Computed values

formula  system  method  remark  result
amorphous O60Sc40  interstitial Cl atom (Cl_i), arithmetic mean over sites  HSE06 hybrid DFT  this method missed its lab check; a learned potential made the glass; only 3 of 6 sites gave a value  vertical level position in the gap measured from E_V, charge change +1 to 0 5.12 eV; vertical trap depth below the conduction band edge for q = +1 → 0 0.38 eV
amorphous N57.14Si42.86  substitutional Na on the Si site (NaSi), arithmetic mean over sites  HSE06 hybrid DFT  this method missed its lab check in oxides; a learned potential made the glass; only 1 of 6 sites gave a value  vertical level position in the gap measured from E_V, charge change -2 to -1 0.68 eV; vertical trap depth below the conduction band edge for q = -2 → -1 3.76 eV
amorphous O63.64La18.18Hf18.18  interstitial N atom (N_i), arithmetic mean over sites  HSE06 hybrid DFT  this method missed its lab check; a learned potential made the glass  vertical level position in the gap measured from E_V, charge change +1 to 0 3.95 eV; vertical trap depth below the conduction band edge for q = +1 → 0 1.38 eV; vertical level position in the gap measured from E_V, charge change 0 to +1 0.79 eV; vertical trap depth below the conduction band edge for q = 0 → +1 4.54 eV; vertical level position in the gap measured from E_V, charge change 0 to -1 4.08 eV; vertical trap depth below the conduction band edge for q = 0 → -1 1.25 eV
amorphous La2O3  Hf on La's site, mean over sites  HSE06 hybrid DFT  this method missed its lab check; a learned potential made the glass; only 1 of 5 sites gave a value  vertical level position in the gap measured from E_V, charge change -1 to 0 3.61 eV; vertical trap depth below the conduction band edge for q = -1 → 0 1.31 eV
amorphous Ga2O3  interstitial Ag, mean over sites  HSE06 hybrid DFT  this method missed its lab check; a learned potential made the glass; only 1 of 6 sites gave a value  vertical level position in the gap measured from E_V, charge change 0 to +1 1.89 eV; vertical trap depth below the conduction band edge for q = 0 → +1 1.90 eV; vertical level position in the gap measured from E_V, charge change 0 to -1 4.02 eV; vertical trap depth below the conduction band edge for q = 0 → -1 -0.23 eV
amorphous O60La20Al20  O vacancy (VO), arithmetic mean over sites  HSE06 hybrid DFT  this method missed its lab check; a learned potential made the glass  vertical level position in the gap measured from E_V, charge change +2 to +1 4.99 eV; vertical trap depth below the conduction band edge for q = +2 → +1 0.27 eV; vertical level position in the gap measured from E_V, charge change +1 to +2 1.93 eV; vertical trap depth below the conduction band edge for q = +1 → +2 3.34 eV; vertical level position in the gap measured from E_V, charge change +1 to 0 4.88 eV; vertical trap depth below the conduction band edge for q = +1 → 0 0.39 eV
amorphous Ta2O5  interstitial Mg, mean over sites  HSE06 hybrid DFT  this method missed its lab check; a learned potential made the glass; only 1 of 6 sites gave a value  vertical level position in the gap measured from E_V, charge change +1 to +2 3.47 eV; vertical trap depth below the conduction band edge for q = +1 → +2 1.41 eV
amorphous HfAl2O5  Zr on Hf's site, mean over sites  HSE06 hybrid DFT  this method missed its lab check; a learned potential made the glass  vertical level position in the gap measured from E_V, charge change -1 to 0 3.89 eV; vertical trap depth below the conduction band edge for q = -1 → 0 1.86 eV